First-principles data

compound, space group, system, functional, remark, surface ionisation energy [eV]
orthorhombic SrCuO2, -, (010)-oriented surface, r2SCAN+U+rVV10, -, 3.44
Sr(AsF6)F, P-1, "(001) surface, ending in F over F, from the bulk band edges", hybrid DFT (HSE06), -, 10.73
In7GaO12, No. 15, "(001)-oriented surface, top layer InO2, then InGaO2, from the bulk band edges", DFT (r2SCAN), -, 6.41
Li4Ca2MgSi2N6, No. 12, "(11-1)-oriented surface, top layer Li, then LiCaN, from the bulk band edges", hybrid DFT (HSE06), -, 4.27
NZP-type BaZr4(PO4)6, -, "(01-12)-oriented surface, top layer P, then O, from the bulk band edges", hybrid DFT (HSE06), -, 8.18
BaY2PtO5, No. 127, "(101)-oriented surface, top layer Y, then O, from the bulk band edges", DFT (r2SCAN), -, 4.28
NaGdMnTiO6, Pc, (010) surface, DFT (r2SCAN), -, 6.33
Rb2RhCo2S4, Fmmm, "(110) surface, 7.4 Å film", HISS, -, 4.46
AlCr5Se8, F-43m, "(311) surface, ending in Se (out of 3 Se) over Se, Al, 2 Cr (out of 3 Cr) and Cr, from the bulk band edges", hybrid DFT (HSE06), -, 5.48
SnGe2Si, No. 122, (100)-oriented surface, DFT (r2SCAN), -, 5.02
In4As3P, No. 25, "(010)-oriented surface, top layer InAs, then InAs and InAs, from the bulk band edges", r2SCAN+rVV10, -, 5.10
Ca3SiN3F, C2/c, "(021) surface, ending in half a plane of Ca2N2 over Ca, from the bulk band edges", hybrid DFT (HSE06), -, 3.45
2H delafossite silver cobalt oxide, -, "(10-10)-oriented surface, top layer AgO2, then 2 Co, from the bulk band edges", hybrid DFT (HSE06), -, 6.50
Cs2P3, No. 69, "(001)-oriented surface, top layer half a plane of Cs, then P, from the bulk band edges", r2SCAN+rVV10, "The ionisation energy lies outside the usual range, so it may be wrong", 1.40
trirutile WV2O6, -, "(100)-oriented surface, 9.3 Å film", hybrid DFT (HSE06), "doubtful: the run may have ended in a false, metastable or unconverged electronic or spin state", 6.59
V2O3(OH)2, No. 12, "(20-1)-oriented surface, top layer half a plane of O, then H, from the bulk band edges", hybrid DFT (HSE06), -, 7.83